Simulation summary

Q: What does r2SCAN+rVV10 with HSE06 band edges give for a Li interstitial defect in CsOH·3H2O [#14] (remark: further charges may be stable)?
A: The ZPL for capture of a valence-band hole (initial charge state 0) is 6.27 eV, the Franck–Condon shift for hole capture at charge 0 is 2.46 eV, the E_em (radiative h⁺ capture, initial charge 0) is 3.81 eV and the photoluminescence linewidth at 300 K for recombination of a valence-band hole with the defect in charge state 0 is 1.16 eV.

Task: estimate the r2SCAN with HSE06 band edges result for O on the N site in Zn4P6ON12 [#217].
Answer: ZPL for capture of a valence-band hole (initial charge state 0) 3.70 eV, Franck–Condon shift for hole capture at charge 0 1.09 eV, mean phonon energy ħω for hole capture at q = 0 54 meV, lower-bound Huang-Rhys factor for capture of a hole by the defect with charge 0 20.0, classical nonradiative hole-trapping barrier (defect charge 0 before capture) 1.56 eV and E_em (radiative h⁺ capture, initial charge 0) 2.61 eV

Q: What does r2SCAN with HSE06 band edges give for an Ag vacancy in Na3AgO2 [#72] (remark: further charges may be stable)?
A: The 0–0 transition energy for electron capture starting from charge state 0 is 1.41 eV, the structural relaxation energy after a defect of charge 0 captures an electron is 0.52 eV, the ⟨ħω⟩ (e⁻ capture, initial q = 0) is 38 meV, the lower bound on the electron–phonon coupling strength (Huang–Rhys S) for electron capture at defect charge 0 is 13.5, the classical ΔE_b for nonradiative electron capture at charge 0 is 0.38 eV and the free-to-bound emission peak (radiative electron capture, initial q = 0) is 0.89 eV.

Task: estimate the r2SCAN with HSE06 band edges result for the Si self-interstitial in Si5O(PO4)6 [#148].
Answer: 0–0 transition energy for electron capture starting from charge state +1 4.19 eV and structural relaxation energy after a defect of charge +1 captures an electron 3.29 eV

Task: estimate the r2SCAN with HSE06 band edges result for Ta on Zr's site in RbZr2(PO4)3 [R-3c].
Answer: ZPL for capture of a valence-band hole (initial charge state 0) 4.76 eV, Franck–Condon shift for hole capture at charge 0 1.10 eV, mean phonon energy ħω for hole capture at q = 0 112 meV, lower-bound Huang-Rhys factor for capture of a hole by the defect with charge 0 9.8, classical nonradiative hole-trapping barrier (defect charge 0 before capture) 3.05 eV and E_em (radiative h⁺ capture, initial charge 0) 3.66 eV

Task: estimate the HSE result for a Si interstitial defect in hexagonal BN.
Answer: 0–0 transition energy for electron capture starting from charge state +1 2.86 eV, structural relaxation energy after a defect of charge +1 captures an electron 1.54 eV, free-to-bound emission peak (radiative electron capture, initial q = +1) 1.32 eV and FWHM at 300 K of the luminescence from electron capture by a centre of charge +1 0.78 eV

Q: What does r2SCAN with HSE06 band edges give for N substituting for O in inverse spinel Zn2SnO4 [#74] (crystallographic site 8i, (x, y, z) = (0.23, 0.25, 0.0))?
A: The ZPL for capture of a valence-band hole (initial charge state -1) is 1.55 eV, the Franck–Condon shift for hole capture at charge -1 is 0.57 eV, the classical nonradiative hole-trapping barrier (defect charge -1 before capture) is 0.43 eV and the E_em (radiative h⁺ capture, initial charge -1) is 0.98 eV.

Task: estimate the r2SCAN+rVV10 with HSE06 band edges result for a Pt vacancy in PtS2 [#166].
Answer: ZPL for capture of a valence-band hole (initial charge state -1) 1.24 eV, Franck–Condon shift for hole capture at charge -1 0.19 eV, mean phonon energy ħω for hole capture at q = -1 27 meV, lower-bound Huang-Rhys factor for capture of a hole by the defect with charge -1 7.1 and classical nonradiative hole-trapping barrier (defect charge -1 before capture) 1.40 eV